First-principles data

zirconium diselenide (P6_3/mmc)
functional: HSE06
magnetic moment per formula unit: 0.00 μB

BaTiO (P-1)
functional: r2SCAN
magnetic moment per formula unit: 0.00 μB

GdRh2S (Cmcm)
functional: r2SCAN
magnetic moment per formula unit: 0.00 μB

CuC4N2H4Cl2 (C2/m)
functional: r2SCAN+D4
remark: other calculations of this phase find no net moment
magnetic moment per formula unit: 1.00 μB

Sr2CoZnO2S2 (P3m1)
functional: PBE0
remark: other calculations of this phase find no net moment
magnetic moment per formula unit: 3.00 μB

wurtzite beryllium telluride
functional: HSE06
magnetic moment per formula unit: 0.00 μB

YZnAsO (R-3m)
functional: r2SCAN
magnetic moment per formula unit: 0.00 μB

La2Sn2O5 (P2_1/m)
functional: r2SCAN+rVV10
magnetic moment per formula unit: 0.00 μB

Sc2CoCrO6 (R-3)
functional: HSE06
remark: another spin order may be lower
magnetic moment per formula unit: 3.0 μB

CaZn2Sb2 (P-3m1)
functional: r2SCAN+rVV10
magnetic moment per formula unit: 0.00 μB

Fe7Si4O16 (P-1)
functional: r2SCAN+U
remark: the magnetic order is undecided
magnetic moment per formula unit: 2.00 μB

Sr2MgGe2O7 (P-42_1m)
functional: PBE0
magnetic moment per formula unit: 0.00 μB

MnIr3 (Pm-3m)
functional: r2SCAN
magnetic moment per formula unit: 0.00 μB

TiRuGe (Pnma)
functional: r2SCAN
magnetic moment per formula unit: 0.00 μB

La4Co5Ru (C2/m)
functional: PBEsol
magnetic moment per formula unit: 0.00 μB

K3Lu(AsO4)2 (P-3m1)
functional: r2SCAN+rVV10
magnetic moment per formula unit: 0.00 μB

Sr7H12F2 (P-6)
functional: r2SCAN
magnetic moment per formula unit: 0.00 μB

manganese distannide (I4/mcm)
functional: PBEsol
magnetic moment per formula unit: 2.05 μB

K3CuNi2F9 (C2/m)
functional: r2SCAN+U
magnetic moment per formula unit: 0.00 μB

AlTi2O5 (Cmcm)
functional: r2SCAN
magnetic moment per formula unit: 1.00 μB

Co2O(PO4) (P-1)
functional: r2SCAN+U
magnetic moment per formula unit: 0.00 μB

Y3AsSe3 (Pm-3m)
functional: r2SCAN
magnetic moment per formula unit: 0.00 μB

B2 CoFe (Pm-3m)
functional: PBEsol
magnetic moment per formula unit: 4.50 μB

CsMo2O2(PO4)(P2O7) (P21)
functional: r2SCAN+U
remark: the magnetic order is undecided
magnetic moment per formula unit: 1.00 μB

InGaN2 (I-42d)
functional: r2SCAN+rVV10
magnetic moment per formula unit: 0.00 μB

thulium orthoferrite (Pnma)
functional: PBE0
remark: in its own antiferromagnetic order; 4f moments left out
magnetic moment per formula unit: 0.00 μB

chromium monoboride (Cmcm)
functional: PBE
magnetic moment per formula unit: 0.00 μB

Co3Ni3CuSi14 (R3)
functional: r2SCAN
magnetic moment per formula unit: 0.00 μB

GdNbO4 (C2/c)
functional: r2SCAN
magnetic moment per formula unit: 0.00 μB

K3W2Cl9 (R3)
functional: r2SCAN
magnetic moment per formula unit: 0.00 μB

V3PdSb3 (P6_3/mmc)
functional: r2SCAN+rVV10
magnetic moment per formula unit: 0.00 μB

MnIrCoGe (F-43m)
functional: HSE06
magnetic moment per formula unit: 5.18 μB